First-principles data

With PET-OMat-S (machine-learned potential), we obtain for CoF6Sc (#148) a volume of the unit cell (hexagonal axes) of 320.6 Å³ and a number of formula units Z of 3. With r2SCAN+rVV10, we obtain for Cl8Sr2Zr (#14) a unit cell volume (Z = 2) of 630.7 Å³. Calculations on Ga4Sc4Y5 (#87) with r²SCAN yield a cell volume V (Z = 2) of 639.6 Å³. With LDA, we obtain for Ca2In (#62) a cell volume V (12 atoms) of 354.9 Å³. Calculations on silicon carbide (#156) with GFN1-xTB (tight binding) (remark: doubtful: it relaxed to a cell whose proportions differ from the given one's by over 8%) yield a unit cell volume (Z = 6) of 144.4 Å³. With r²SCAN, we obtain for Ga2LuNi (#63) a volume of the conventional unit cell (16 atoms) of 259.7 Å³. Calculations on LuTe (P63/mmc) with r²SCAN yield a unit cell volume of 219.1 Å³, a number of atoms in the cell of 8 and a volume per atom of 27.38 Å³. With MACE-MPA-0 (machine-learned potential), we obtain for AlInIr2Rh2Zn2 (#111) a unit cell volume of 234.2 Å³ and a number of atoms in the cell of 16.